formula & space group & system & theory & remark & result & expt. \\
\hline
Al3Pt2NiZr2Hf & Amm2 & - & DFT-r2SCAN & - & shear modulus 80.2 GPa; Young modulus 207 GPa; Poisson's ratio 0.29; crystallographic density D_x 9.66 g/cm3; bulk modulus (K) 164 GPa; A^U 0.56 & - \\
PrFeGe3 & I4mm & - & DFT-r2SCAN & 4f moments left out & max. atomic moment 1.55 Bohr magnetons; spontaneous magnetization 0.13 T; magnitude of the spin polarization at the Fermi level 8 %; ferromagnetic stabilization energy relative to the lowest competing magnetic order 31 meV per magnetic atom & - \\
CoLaSi3 & I4mm & - & r2SCAN+rVV10 & - & incompressibility 123 GPa & - \\
Ga4Ba5Te4S7 & Imm2 & - & r2SCAN and r2SCAN+rVV10 & - & static k value 12.1 & - \\
Na2Cu2ZrS4 & C2/m & - & mBEEF & doubtful: it includes the strain energy of another functional's geometry & E_form -1.16 eV/atom & - \\
β-pyrochlore Os2RbO6 & - & - & vdW-DF3-opt2 & - & longitudinal velocity of sound 5.90 km s⁻¹; shear-wave speed 3.42 km s⁻¹; Debye characteristic temperature 463 K & Debye temperature = 186 K (β-pyrochlore) \\
C8H16N2O2S2 & P21/c & - & r2SCAN+rVV10 & - & E_above_hull 139 meV/atom; E_coh per atom 4.27 eV/atom; crystallographic density D_x 1.38 g/cm3 & - \\
Bi2NaLiS4 & P2/m & - & DFT-PBEsol & - & lowest ω_opt(Γ) (< 0 if imaginary) 46.57 cm-1; mean electronic dielectric constant ε_∞ 9.247; directionally averaged long-wavelength refractive index 3.041 & - \\
niobium hemicarbide(01-12) surface & P-3m1 & - & DFT-r2SCAN & - & specific surface energy 2.70 J m-2 & - \\
nickel phosphorus triselenide & C2/m & at 300 K & r2SCAN+rVV10 & - & κ_L along a in a single 100 nm grain 6.5 W m-1 K-1; κ_L ∥ b (within one 100 nm grain) 6.1 W m-1 K-1; lattice thermal conductivity along the c axis within a single 100 nm grain 1.2 W m-1 K-1 & - \\
AgInAl4Se8 & C2 & - & r2SCAN+rVV10 & - & nearest-neighbour Al–Se distance 2.35 Å; nearest-neighbour Ag–Se distance 2.61 Å; nearest-neighbour In–Se distance 2.61 Å & - \\
Co5Pd3 & Pmm2 & - & MACE-MPA-0 (machine-learned potential) & - & incompressibility 175 GPa & - \\
AlAgPd2 & P4/mmm & - & SevenNet-l3i5 (machine-learned potential) & - & volume 15.8 Å³ per atom & - \\
Ti2ULi6N6 & P-31m & - & DFT-r2SCAN & - & intraband plasma frequency 0.55 eV; square root of the mean-square Fermi velocity 1.21 ×10⁵ m/s; interconnect figure of merit ρλ 236 ×10⁻¹⁶ Ω m²; smallest principal plasma frequency 0.06 eV; ω_p,max 0.67 eV; product of bulk resistivity and mean free path (ρ_0λ) along the optimal axis 159 ×10⁻¹⁶ Ω m² & - \\
C18H15BrF3NO & P1 & - & DFT-HSE06 & - & computed E_gap 4.53 eV & - \\
Al2PdAgO4 & R-3m & - & r2SCAN, from the Fermi surface & - & average plasma frequency 2.78 eV & - \\
PbC2O4·2H2O & Pnma & - & r2SCAN+rVV10 & - & principal component of the electric field gradient at the lead site -4.58 ×10²¹ V/m²; (V_xx − V_yy)/V_zz at the Pb site 0.99; principal component of the electric field gradient at the carbon site 3.87 ×10²¹ V/m²; (V_xx − V_yy)/V_zz at the C site 0.28 & - \\
Rb3Sc2PuS6 & C2/m & - & r2SCAN+rVV10 shifted to the HSE06 gap & - & computed offset of the absorption onset above the band gap 0.49 eV; threshold energy for direct absorption of 10 per micrometer 3.51 eV; α_direct at λ = 589 nm 0.00 per μm; theoretical maximum power conversion efficiency of a 0.5 μm thick solar cell from direct absorption 7.4 % & - \\
TaH2 & Fm-3m & (111) surface, ending in H over Ta & DFT-r2SCAN & - & outward relaxation of surface H atoms relative to the slab center 0.10 Å & - \\
Fe3TiO6 & P1 & - & r2SCAN+U & - & B/G 2.58; longitudinal sound velocity v_L 7.81 km s⁻¹; sound velocity v_T (shear mode) 3.95 km s⁻¹; mean sound velocity v_m 4.43 km s⁻¹; Debye characteristic temperature 605 K; minimum phonon thermal conductivity 1.8 W m-1 K-1 & - \\
Ga6NbZr & P4/mmm & - & DFT-r2SCAN & - & shear modulus 94.6 GPa; Young modulus 225 GPa; Poisson's ratio 0.19; crystallographic density D_x 7.63 g/cm3; bulk modulus (K) 122 GPa; A^U 0.23 & - \\
antifluorite dimagnesium silicide & - & Li_i defect, in the growth that favours it most & r2SCAN with HSE06 band edges & - & midgap formation energy -0.01 eV & - \\
Cu(001) on ZnF2(110) (rutile structure) & - & - & r2SCAN+rVV10 with HSE06 band edges & - & φ_Bn 1.40 eV & - \\
wurtz-stannite CdCu2SiS4 & - & V_Si (q = 0) defect, Si-rich & DFT-r2SCAN & - & unrelaxed E_form 5.09 eV & - \\